r²SCAN+rVV10 run on BiMgK (space group P4/nmm) finished: K0 = 24 GPa
r²SCAN+rVV10 run on Al2MgTe4 (space group I-4) finished: K0 = 32 GPa
r2SCAN run on RbYSeO3Cl2 (space group P-1) finished: K0 = 28 GPa
PET-OMat-S (machine-learned potential) run on Bi3In2Ga3Sb2 (space group C2) finished: K0 = 35 GPa
r2SCAN run on Ca2BiIrO6 (space group R-3) finished: K0 = 128 GPa
r²SCAN+rVV10 run on InBi3 (space group C222) finished: K0 = 51 GPa
HISS run on Ba2Sn3O8 (space group C2/m) finished: K0 = 116 GPa
r2SCAN run on CaNiIrGa2 (space group I-4m2) finished: K0 = 102 GPa
r2SCAN run on Al8C3N4 (space group R3m) finished: K0 = 187 GPa
r2SCAN run on AlLa4Si3 (space group Pmm2) finished: K0 = 63 GPa
r2SCAN run on zinc-blende AlP (space group F-43m) finished: K0 = 90 GPa; vs measured: bulk modulus 95 GPa
r2SCAN run on AlCuTeSe (space group I212121) finished: K0 = 62 GPa
r²SCAN+rVV10 run on CdAg6Cl8 (space group Fm-3m) finished: K0 = 46 GPa
r2SCAN run on RuSnS (space group P21/c) finished: K0 = 123 GPa
r2SCAN run on Zn2V5Nb (space group P-4m2) finished: K0 = 130 GPa
r2SCAN run on Sr2NiAgSn4 (space group Amm2) finished: K0 = 56 GPa
r²SCAN+rVV10 run on half-Heusler LiMgBi (space group F-43m) finished: K0 = 36 GPa
r2SCAN run on CsHSb2MoO9 (space group P21/c) finished: K0 = 35 GPa
r²SCAN+rVV10 run on C12H8CoCuN8O4 (space group C2/c) finished: K0 = 21 GPa
r²SCAN+rVV10 run on VPdSe4 (space group Cm) finished: K0 = 38 GPa
PBEsol run on LaSH (space group P-6m2) finished: K0 = 87 GPa
r2SCAN run on Rh3Zr3Mg2 (space group P63/mcm) finished: K0 = 127 GPa
r2SCAN run on Ce3NaGeS7 (space group P63) finished: K0 = 63 GPa
r2SCAN run on Mo6PtGe (space group Pm-3) finished: K0 = 269 GPa